Simulation summary

| formula | symmetry | theory | surface energy [J/m2] |
|---|---|---|---|
| La1 Os4 Sb12(301) surface | Im3̄, No. 204 | r²SCAN+rVV10 | 1.34 |